DFT (r2SCAN) run on tetragonal Ba2Sr4Al3Sb3O18 in #139 finished: unit-cell volume (Z = 2) = 723.0 Å³, volume per atom = 12.05 Å³
DFT (r2SCAN) run on CuSn12Si16As3 in P1 finished: volume of the unit cell (Z = 1) = 808.3 Å³
DFT-LDA run on cubic PtCoAl2 in #225 finished: unit cell volume (16 atoms) = 202.1 Å³, volume per atom = 12.63 Å³
DFT (r2SCAN) run on cubic LiPtZn2 in #225 finished: cell volume V (16 atoms) = 219.7 Å³
DFT (PBE) run on rhombohedral Cu5Ge2 in #166 finished: unit cell volume (hexagonal axes, 21 atoms) = 295.6 Å³, volume per atom = 14.07 Å³
DFT (PBEsol) run on Er2BiTe in R-3m finished: unit cell volume (hexagonal axes) = 365.5 Å³, number of formula units Z = 3
rVV10 run on triclinic C18H14O2S2 in #2 finished: conventional cell volume (Z = 1) = 367.9 Å³
DFT (PBEsol) run on tetragonal Y2CoPtB in #123 finished: volume of the unit cell (5 atoms) = 89.60 Å³
rigid-ion Morse (force field) run on orthorhombic ordered ZrGe0.5Si0.5O4 in #35 finished: unit cell volume (24 atoms) = 258.8 Å³, volume per atom = 10.78 Å³
PET-OMat-S (machine-learned potential) run on rhombohedral MgSnSSe in #160 finished: cell volume V (hexagonal axes) = 277.3 Å³, number of formula units Z = 3, volume per atom = 23.11 Å³
PET-OMat-S (machine-learned potential) run on orthorhombic MgZr3Cu2NiAl2 in #38 finished: unit cell volume (Z = 2) = 304.9 Å³
DFT (PBE) run on B20 CoSi in #198 finished: cell volume = 87.63 Å³, number of formula units Z = 4
DFT (PBEsol) run on hexagonal RuCoNi2 in #187 finished: unit cell volume (4 atoms) = 45.35 Å³
r2SCAN-L run on galena (PbS) in #225 finished: volume of the unit cell = 213.9 Å³, number of atoms in the cell = 8
DFT (PBEsol) run on anatase-type ZrO2 finished: unit cell volume = 170.7 Å³, number of formula units Z = 4
DFT (r2SCAN) run on trigonal VCrGaN in #164 finished: cell volume = 93.84 Å³, number of formula units Z = 2